Simulation summary

| Crystal | Space group | System | Theory | Remark | Thermopower S with 1e+18 carriers/cm³ at 900 K [μV/K] | Thermopower S with 1e+19 carriers/cm³ at 900 K [μV/K] | Thermopower S with 1e+20 carriers/cm³ at 900 K [μV/K] | Thermopower S with 1e+21 carriers/cm³ at 900 K [μV/K] |
|---|---|---|---|---|---|---|---|---|
| double perovskite CaBa₂TeO₆ | - | electrons | r2SCAN+SOC | - | -550 | -354 | -173 | -84 |
| WYB₄ | Pbam | electrons | r2SCAN+SOC | The undoped crystal's own electrons and holes change the coefficient by 10 μV/K or more up to 10¹⁸ per cm³ at 300 K, up to 10¹⁹ at 600 K and up to 10²⁰ at 900 K, and the second set's often at heavier doping and lower temperature too. Those values hang on the gap, and on giving electrons and holes the same relaxation time. r2SCAN usually makes a gap too narrow. HSE06 gives these bands a gap of 0.44 eV | -70 | -90 | -216 | -142 |
| Ba2SrS3 | P-3m1 | electrons | HSE06+SOC | - | -642 | -444 | -250 | -87 |
| LuAl3C3 | P63/mmc | electrons | HSE06+SOC | - | -336 | -413 | -230 | -82 |